Calculated properties

| crystal | space group | case | theory | remark | result |
|---|---|---|---|---|---|
| FeMnSi2 | #4 | (021) facet | r2SCAN | - | surface energy 1.91 J/m² |
| Bi3AlCa3 | #64 | - | r2SCAN+rVV10 | - | field gradient Vzz (Al) -0.68 ×10²¹ V/m²; field gradient's asymmetry (Al) 0.17; quadrupole coupling size (Al) 2.41 MHz; highest NQR line (Al) 0.719 MHz |
| Au9Pd2Li | #164 | - | LDA | - | energy of formation -0.18 eV per atom |
| SrSiTeO6 | #149 | - | r2SCAN | - | nearest neighbours (Si–O) 1.80 Å; nearest neighbours (Te–O) 1.93 Å; nearest neighbours (Sr–O) 2.53 Å |
| SrMg(100)/Ba2Bi2O5(011) stack | - | - | r2SCAN+rVV10 | this method failed a lab check: work of separation | work of separation 1.90 J/m² |
| Os(0001) coating on diamond-type C(111) | - | - | r2SCAN+rVV10 with HSE06 band edges | - | electron barrier 4.13 eV |
| Sr2CaB2O6 | #12 | (20-1) facet, O-terminated, with B beneath, from the bulk band edges | r2SCAN | - | surface electron affinity 1.23 eV |
| In2CaO4 | #11 | - | MACE-MPA-0 (machine-learned potential) | - | bulk modulus 89 GPa |